Computed values

## Mn2MoAl in Fm-3m
r2SCAN meta-GGA results
unscreened plasma energy of free electrons: 3.29 eV
lowest plasmon: 17.85 eV
sunlight absorbed by an opaque piece: 49 %
daylight through a 10 nm film: 21 %
mean interband ε2 from 800 to 2500 nm: 24

## YMg2P2 in No. 164
r2SCAN meta-GGA results
interband ε2 (3 eV): 8.9
interband ε2 (5 eV): 12

## LiBaTl4 in No. 63
r2SCAN meta-GGA results
volume: 28.9 Å³ per atom

## ordered Cd0.75Hg0.25S0.5Se0.5 in No. 160
TASK results
mean electron effective mass: 0.14 electron masses

## HfSn2WSe8 in No. 156
HSE06 hybrid DFT results
calculated band gap: 0.00 eV

## MgZr5Al3 in No. 193
r2SCAN meta-GGA results
unscreened plasma energy of free electrons: 3.10 eV
least unscreened plasma energy over polarisations: 2.26 eV
lowest plasmon: 15.41 eV
sunlight absorbed by an opaque piece: 46 %
daylight through a 10 nm film: 20 %
width of hyperbolic range: 0.00 eV

## GeS2 in No. 43, substitutional Fe impurity at the Ge site (site 1 of 2), 1 out of 12
DFT-LDA results
calculated gap between filled and empty levels: 0.383 eV

## BaPtF in No. 166, electron carriers
r2SCAN + spin-orbit coupling results
remark: The undoped crystal's own electrons and holes change the coefficient by 10 μV/K or more up to 10¹⁸ per cm³ at 600 K and up to 10¹⁹ at 900 K, and the second set's often at heavier doping and lower temperature too. Those values hang on the gap, and on giving electrons and holes the same relaxation time. r2SCAN usually makes a gap too narrow. HSE06 gives these bands a gap of 0.75 eV
Seebeck coefficient at 300 K (doping 1e+18 per cm³): -362 μV/K
Seebeck coefficient at 300 K (doping 1e+19 per cm³): -176 μV/K
Seebeck coefficient at 300 K (doping 1e+20 per cm³): -52 μV/K

## InAlTe3 in P21/c, (010) surface, 16.2 Å film
r2SCAN+rVV10 results
surface energy: 0.30 J/m²

## YSc4Rh5 in P4/mmm
r2SCAN meta-GGA results
permittivity at 633 nm (ε1): -5.0
permittivity at 633 nm (ε2): 12

## Ba3(BO3)P in No. 194
r2SCAN meta-GGA results
remark: without LO-TO splitting
highest zone-center phonon frequency: 1202 cm⁻¹

## Mg3Mn2N4 in No. 59
HSE06 hybrid DFT results
density: 4.22 g/cm³

## ordered K0.5Na0.5AuSe in No. 38
DFT-LDA results
calculated smallest direct gap: 1.825 eV

## LiC5H3O4N2·H2O in P1
r2SCAN+rVV10 results
mean Bader charge (Li): 0.90 e
mean Bader charge (C): 1.15 e
mean Bader charge (O): -1.29 e
mean Bader charge (N): -1.34 e
mean Bader charge (H): 0.49 e

## TiV3 in No. 129
PBEsol+DMFT results
largest lasting moment of a d shell in the paramagnet: 0.421 μB
largest instantaneous moment of a d shell: 1.957 μB
mass enhancement of the quasiparticles: 1.317

## Ba2PdAu2 in No. 12
r2SCAN meta-GGA results
states at Fermi level with spin-orbit coupling: 0.47 per eV per atom

## BaAgO2 in No. 63
r2SCAN meta-GGA results
volume: 18.1 Å³ per atom

## Fe5Co in No. 164
r2SCAN meta-GGA results
states at the Fermi level: 0.64 per eV per atom

## Ca2Rh5Sn4 in No. 69
r2SCAN meta-GGA results
plasma frequency: 3.50 eV
rms Fermi velocity: 5.01 ×10⁵ m/s
resistivity times mean free path: 22.4 ×10⁻¹⁶ Ω m²
lowest plasma frequency: 1.74 eV
highest plasma frequency: 5.26 eV
resistivity times mean free path along best axis: 10.8 ×10⁻¹⁶ Ω m²

## TaC in Cmcm, on the lattice of TaB
AM05 results
density of states within about 0.2 eV of the Fermi level: 0.492 states/eV per atom
mean Fermi velocity: 6.335 10⁵ m/s

## cubic CaF2, substitutional O impurity at the F site complexed with a substitutional Na impurity at the Ca site
HSE06 hybrid DFT results
remark: the host may rearrange around Na_Ca–O_F(+1)
net spin moment (charge +1): 1 μB

## InGeTe3 in No. 148
an optimally tuned hybrid (PBE-based) results
tuned share of exact exchange at short range: 23.3 %
spread of the Wannier function that it's tuned on: 6.44 Å²

## Rb2Hg2IrO6 in P-1
r2SCAN meta-GGA results
energy above hull: 37 meV/atom
cohesive energy: 3.33 eV/atom
density: 7.24 g/cm³
formation energy with spin-orbit coupling: -0.918 eV/atom

## Ti2NiAl3 in No. 166
r2SCAN meta-GGA results
density of states within about 0.2 eV of the Fermi level: 0.922 states/eV per atom
shear modulus (Hill average): 104.4 GPa
Young's modulus (Hill average): 250.6 GPa
elastic constant C11: 276.4 GPa
elastic constant C12: 56.83 GPa
elastic constant C13: 75.33 GPa

## PbZn2Te3 in No. 44
GAM results
remark: without LO-TO splitting
highest zone-center phonon frequency: 147 cm⁻¹

## (102) luzonite Cu3AsS4 surface, top layer Cu3AsS4, then Cu3AsS4
r2SCAN meta-GGA results
tensile surface stress averaged over directions: 0.4 N/m

## Ba2CaF6 in Immm
DFT (PBEsol) results
volume: 17.2 Å³ per atom

## (001) FePSe surface in No. 14, t_film = 5.3 Å
r2SCAN meta-GGA results
work function: 5.02 eV

## V2Co3Ga2 in No. 166
r2SCAN meta-GGA results
reflectance (450 nm): 61 %
reflectance (550 nm): 57 %
reflectance (633 nm): 53 %
reflectance (650 nm): 53 %

## AuGaSe2 in No. 84, ε_biax = -1% in the (110) plane
HSE06 hybrid DFT results
lowest optical phonon at the zone centre (negative if imaginary): 44.08 cm⁻¹

## NdTmS3 in No. 11
r2SCAN meta-GGA results
elastic constant (C44): 49.8 GPa
elastic constant (C55): 33.7 GPa
elastic constant (C66): 38.5 GPa
elastic constant (C15): -6.3 GPa
elastic constant (C25): -4.5 GPa
elastic constant (C35): -1.7 GPa

## CsYCdSe3 in No. 63, Cd on the Cs site
r2SCAN+rVV10 with HSE06 band edges results
zero phonon line (hole capture at charge 0): 1.66 eV
relaxation energy (hole capture at charge 0): 1.09 eV
emission peak if radiative (hole capture at charge 0): 0.57 eV
emission width at 300 K (hole capture at charge 0): 0.56 eV